Ti3Pb2O8 [C2/m, No. 12], Pb_i, in the growth that favours it most / r2SCAN+rVV10 with HSE06 band edges (remark: further charges may be stable) / formation energy (E_F = E_g/2) 2.05 eV